r2SCAN meta-GGA gives ZnCu2Ir (P4/mmm) a unit cell volume (4 atoms) of 50.44 Å³.
DFT (PBEsol) gives In4GaPAs4 (Imm2) a unit cell volume (20 atoms) of 529.1 Å³.
r2SCAN meta-GGA predicts that CuTiB (Pnma) has a unit cell volume of 129.0 Å³ and a number of formula units Z of 4.
HSE06 hybrid DFT predicts that V2CdTe4 (C2/m) has a unit cell volume (14 atoms) of 370.0 Å³.